{"compound": "Al4ZnAg3Y2", "space_group": "P-4m2", "method": "r²SCAN", "cell volume V [Å³]": 194.9, "number of formula units Z": 1}
{"compound": "CoMnGe", "space_group": "P6_3/mmc", "method": "LDA", "cell volume [Å³]": 68.32, "number of atoms in the cell": 6}
{"compound": "Hg4Cd2Se3S3", "space_group": "P1", "method": "HSE06", "cell volume (12 atoms) [Å³]": 330.2}
{"compound": "Sn4NiPd2", "space_group": "C2/m", "method": "MACE-MPA-0 (machine-learned potential)", "unit-cell volume (Z = 2) [Å³]": 291.5}
{"compound": "SbAs", "space_group": "C2/c", "method": "rev-vdW-DF2", "cell volume (Z = 8) [Å³]": 431.5}
{"compound": "Au2RbCs3P2", "space_group": "Pm", "method": "PET-MAD-S 1.6 (machine-learned potential)", "conventional cell volume [Å³]": 273.8, "number of formula units Z": 1}
{"compound": "SnTiHf", "space_group": "I4mm", "method": "PBEsol", "unit-cell volume (Z = 2) [Å³]": 117.0, "volume per atom [Å³]": 19.50}
{"compound": "Ba3Rh2In2", "space_group": "Pbcm", "method": "r²SCAN+rVV10", "volume of the unit cell [Å³]": 830.8, "number of formula units Z": 4}
{"compound": "S", "space_group": "P3_221", "method": "r²SCAN", "remark": "doubtful: it relaxed to a cell whose proportions differ from the given one's by over 8%", "volume of the unit cell [Å³]": 82.20, "number of atoms in the cell": 3}
{"compound": "Sc2IrCo", "space_group": "Fm-3m", "method": "LDA", "unit cell volume (Z = 4) [Å³]": 239.9, "volume per atom [Å³]": 15.00}
{"compound": "NiIr5", "space_group": "P4/mmm", "method": "optPBE-vdW", "unit cell volume (6 atoms) [Å³]": 84.83}
{"compound": "SnTi3O", "space_group": "Pm-3m", "method": "r²SCAN", "unit cell volume (Z = 1) [Å³]": 74.45}
{"compound": "Cr3O4", "space_group": "P-1", "method": "HSE06", "cell volume [Å³]": 75.74, "number of atoms in the cell": 7}
{"compound": "GdH3", "space_group": "P63/mmc", "method": "mBEEF", "unit cell volume [Å³]": 81.04, "number of atoms in the cell": 8}
{"compound": "GaScCu2Se4", "space_group": "I-42m", "method": "N12", "volume of the unit cell [Å³]": 362.1, "number of formula units Z": 2}
{"compound": "Al2PAs", "space_group": "P-4m2", "method": "r²SCAN+rVV10", "volume of the unit cell [Å³]": 172.1, "number of atoms in the cell": 8}
{"compound": "LiYBaTe3", "space_group": "P2_1/m", "method": "r²SCAN", "volume of the conventional unit cell [Å³]": 409.5, "number of formula units Z": 2}
{"compound": "AlGaAu", "space_group": "R-3m", "method": "PET-OMat-S (machine-learned potential)", "cell volume V (hexagonal axes) [Å³]": 343.0, "number of formula units Z": 6}
{"compound": "AuKBr2", "space_group": "P2_1/c", "method": "r²SCAN+rVV10", "volume of the unit cell (16 atoms) [Å³]": 489.1}
{"compound": "GeSbSe", "space_group": "Pnna", "method": "PET-OMAD-S+D3(BJ) (machine-learned potential)", "cell volume (24 atoms) [Å³]": 638.4, "volume per atom [Å³]": 26.60}
{"compound": "CrCu3", "space_group": "Fm-3m", "method": "HSE06", "remark": "not the ground state", "volume of the unit cell [Å³]": 211.8, "number of formula units Z": 4, "volume per atom [Å³]": 13.23}
{"compound": "HgCdTe2", "space_group": "R3m", "method": "rev-vdW-DF2", "volume of the conventional unit cell (hexagonal axes) [Å³]": 438.3, "number of formula units Z": 3}
{"compound": "MgCdTe2", "space_group": "P3m1", "method": "PBE", "conventional cell volume (4 atoms) [Å³]": 141.5}
{"compound": "In2RuO5", "space_group": "P1", "method": "r²SCAN", "unit cell volume [Å³]": 583.7, "number of atoms in the cell": 48}